First-principles data

Hg2Nb2O7 (Fd-3m)
functional: r²SCAN
cell volume V (Z = 8): 1152 Å³

monoclinic NbLuO4 (C2/m)
functional: GGA-PBEsol
cell volume: 351.5 Å³
number of atoms in the cell: 24
volume per atom: 14.65 Å³